Sc-Ti-Ni compound ScTiNi in Pnma / DFT-PBEsol / cell volume (Z = 4): 195.6 Å³
magnesium niobium oxide Mg3Nb6O11 in P-3m1 / DFT-r2SCAN / volume of the conventional unit cell: 236.4 Å³ / number of formula units Z: 1 / volume per atom: 11.82 Å³
Nd2Ni12P7 in P-6 / DFT-r2SCAN / cell volume (21 atoms): 263.8 Å³
BaSb2Al2O7 in R32 / DFT-HSE06 / volume of the conventional unit cell (hexagonal axes, 36 atoms): 623.9 Å³
Mg2Pd3Si in R-3m / DFT-r2SCAN / conventional cell volume (hexagonal axes, Z = 3): 287.5 Å³ / volume per atom: 15.97 Å³
Ti3Ni4 in R-3 / DFT-r2SCAN / unit cell volume (hexagonal axes, 42 atoms): 540.4 Å³ / volume per atom: 12.87 Å³
SnTe in Pnma / rev-vdW-DF2 / conventional cell volume (8 atoms): 257.0 Å³
Te2SeSO8 in Cm / DFT-PBEsol / cell volume: 360.8 Å³ / number of formula units Z: 2
Ba-Ag-Al compound BaAgAl2 in R-3m / DFT-r2SCAN / volume of the conventional unit cell (hexagonal axes, 12 atoms): 324.8 Å³
ordered LiTa0.5Nb0.5O3 in R3 / DFT (LDA) / volume of the conventional unit cell (hexagonal axes, 30 atoms): 305.9 Å³
calcium aluminum antimonide Ca3AlSb3 in Pnma / DFT-r2SCAN / cell volume V: 830.8 Å³ / number of formula units Z: 4
Nb-Ni-Al compound NbNi4Al3 in R-3m / DFT-r2SCAN / unit cell volume (hexagonal axes): 300.5 Å³ / number of atoms in the cell: 24 / volume per atom: 12.52 Å³
cesium silver iodide CsAgI2 in P4/nmm / optB86b-vdW / cell volume V: 330.5 Å³ / number of atoms in the cell: 8
sodium yttrium chloride NaYCl4 in P2/c / r2SCAN+rVV10 / cell volume V (Z = 2): 319.7 Å³
magnesium zinc oxide Mg4ZnO5 in R-3m / MACE-MPA-0 (machine-learned potential) / unit-cell volume (hexagonal axes): 292.5 Å³ / number of formula units Z: 3
Mg-Zn compound Mg4Zn3 in R-3 / DFT-r2SCAN / conventional cell volume (hexagonal axes): 758.1 Å³ / number of formula units Z: 6